Calculated properties

LaYGaSn (Amm2) by r²SCAN -> average QTAIM atomic volume of La 25.7 Å³, average QTAIM atomic volume of Y 19.7 Å³, average QTAIM atomic volume of Ga 29.8 Å³, average QTAIM atomic volume of Sn 37.1 Å³
Na3ScPu2Se6 (C2/m) by r²SCAN+rVV10 -> average QTAIM atomic volume of Na 9.5 Å³, average QTAIM atomic volume of Sc 11.1 Å³, average QTAIM atomic volume of Pu 21.3 Å³, average QTAIM atomic volume of Se 36.6 Å³
ScPd6Al5 (Cmmm) by r²SCAN -> average QTAIM atomic volume of Sc 9.7 Å³, average QTAIM atomic volume of Pd 21.8 Å³, average QTAIM atomic volume of Al 7.5 Å³
γ-MoC (P-6m2, no. 187) by r²SCAN -> average QTAIM atomic volume of Mo 11.2 Å³, average QTAIM atomic volume of C 9.5 Å³